DFT results

## NaLaW2O8 [I-4]
DFT (r2SCAN) results
energy spacing of the two uppermost valence bands: 0.00 eV

## C5H12Cl2N4OZn [P-1]
r2SCAN+rVV10 results
energy spacing of the two uppermost valence bands: 0.01 eV

## Ba2Mg2Sb3 [C2/m]
r2SCAN+rVV10 results
energy spacing of the two uppermost valence bands: 0.33 eV

## C16H13NO [P-1]
r2SCAN+rVV10 results
energy spacing of the two uppermost valence bands: 0.30 eV

## KZnAs [P63/mmc]
r2SCAN+rVV10 results
energy spacing of the two uppermost valence bands: 0.00 eV

## Fr3Rb5H8 [R-3m]
r2SCAN+rVV10 results
energy spacing of the two uppermost valence bands: 0.15 eV

## SmCoO3 [Pnma]
r2SCAN+U results
energy spacing of the two uppermost valence bands: 0.00 eV

## C6H14O9 [C2/c]
r2SCAN+rVV10 results
energy spacing of the two uppermost valence bands: 0.00 eV

## C17H12FN3OS2 [P-1]
r2SCAN+rVV10 results
energy spacing of the two uppermost valence bands: 0.01 eV

## Na4AgF5 [Immm]
DFT (r2SCAN) results
energy spacing of the two uppermost valence bands: 0.63 eV

## Na2MgCuH5 [Cmc21]
DFT (r2SCAN) results
energy spacing of the two uppermost valence bands: 0.08 eV

## ZnIr2Te4 [Fd-3m]
r2SCAN+rVV10 results
energy spacing of the two uppermost valence bands: 0.00 eV